Calculations on Li3CuTe2 (I-42d) with r²SCAN yield a conventional cell volume of 514.6 Å³ and a number of formula units Z of 4.

Calculations on Rb2SeI2Br4 (No. 87) with r²SCAN+rVV10 yield a cell volume (Z = 2) of 628.2 Å³ and a volume per atom of 34.90 Å³.

With r²SCAN, we obtain for SrYSnSb3 (P-3m1) a volume of the conventional unit cell of 382.8 Å³ and a number of atoms in the cell of 12.

With r²SCAN+U, we obtain for Sr3V5O12 (No. 230) a unit cell volume of 2061 Å³ and a number of atoms in the cell of 160.

Calculations on YZrCu2Sn2 (No. 187) with HSE06 yield a conventional cell volume (6 atoms) of 121.9 Å³.

Calculations on Nb15Si4N21 (P-6m2) with r²SCAN yield a volume of the conventional unit cell (40 atoms) of 431.2 Å³ and a volume per atom of 10.78 Å³.

With PBE+D3(BJ), we obtain for MoReS4 (No. 160) a volume of the conventional unit cell (hexagonal axes) of 307.0 Å³ and a number of formula units Z of 3.

Calculations on BaMn2As2 (No. 139) with PBEsol yield a unit cell volume (Z = 2) of 209.0 Å³.

With PBE, we obtain for Ta2NiOs (P4/nmm) a cell volume V (8 atoms) of 122.7 Å³.

With PBEsol, we obtain for Ce2IrGe (P21/m) a conventional cell volume of 180.5 Å³ and a number of formula units Z of 2.

With PET-OMat-S (machine-learned potential), we obtain for CaZn2GaSi (No. 119) a volume of the unit cell (10 atoms) of 189.9 Å³ and a volume per atom of 18.99 Å³.

With r²SCAN, we obtain for ReMn3Al5Si3 (No. 99) a volume of the unit cell (12 atoms) of 154.4 Å³.

Calculations on Co2AgSn4 (R-3m) with PET-OMat-S (machine-learned potential) yield a volume of the unit cell (hexagonal axes) of 424.0 Å³ and a number of atoms in the cell of 21.

With r²SCAN, we obtain for Y2Au2Sn (No. 136) a cell volume (Z = 4) of 467.0 Å³.

Calculations on LiAgF2 (No. 123) with PET-MAD-S 1.6 (machine-learned potential) yield a cell volume V (Z = 1) of 52.47 Å³ and a volume per atom of 13.12 Å³.

Calculations on Co2As2O7 (Cm) with r²SCAN+U yield a conventional cell volume of 261.4 Å³ and a number of atoms in the cell of 22.

Calculations on Sc2InGaO6 (No. 148) with PBEsol yield a unit cell volume (hexagonal axes, 30 atoms) of 362.3 Å³.

With MACE-MPA-0 (machine-learned potential), we obtain for NbCo3 (No. 166) a unit cell volume (hexagonal axes) of 439.2 Å³ and a number of atoms in the cell of 36.

With rVV10, we obtain for ScSeCl (Pmmn) a unit cell volume (Z = 2) of 150.3 Å³ and a volume per atom of 25.05 Å³.

Calculations on In2AlP2As (No. 156) with PBE yield a volume of the unit cell of 152.6 Å³, a number of atoms in the cell of 6 and a volume per atom of 25.43 Å³.

With PET-OMAD-S (machine-learned potential), we obtain for RhTe (P63mc) a volume of the conventional unit cell of 93.58 Å³ and a number of atoms in the cell of 4.

With vdW-DF-cx, we obtain for fcc Cu a volume of the unit cell (4 atoms) of 45.88 Å³.

With r²SCAN, we obtain for Pb2HgTe3 (No. 71) a volume of the conventional unit cell (12 atoms) of 392.3 Å³.

With r²SCAN, we obtain for CoNiRu2Cu3 (No. 44) a unit cell volume (Z = 2) of 168.4 Å³.

With r²SCAN, we obtain for Heusler ScPd2In (No. 225) a volume of the unit cell of 278.6 Å³, a number of atoms in the cell of 16 and a volume per atom of 17.41 Å³.

With CHGNet 0.3.0 (machine-learned potential), we obtain for CsNpCuS3 (No. 63) a unit cell volume (24 atoms) of 628.0 Å³.

With PBEsol, we obtain for CdMgO2 (No. 194) a volume of the conventional unit cell of 125.5 Å³ and a number of formula units Z of 2.

With r²SCAN, we obtain for WSi3C4 (No. 156) a volume of the conventional unit cell (Z = 1) of 87.82 Å³.

With MACE-MPA-0 (machine-learned potential), we obtain for IrPtSi2 (No. 11) a volume of the unit cell of 119.0 Å³ and a number of atoms in the cell of 8.

Calculations on Ba2ZrTiO6 (No. 225) with PBEsol yield a unit cell volume (40 atoms) of 540.6 Å³.

With MACE-MPA-0 (machine-learned potential), we obtain for PbZnSe2 (No. 26) a unit cell volume (8 atoms) of 248.1 Å³ and a volume per atom of 31.01 Å³.

With r²SCAN+rVV10, we obtain for Ge3Se4S (No. 12) a unit cell volume (Z = 4) of 852.2 Å³ and a volume per atom of 26.63 Å³.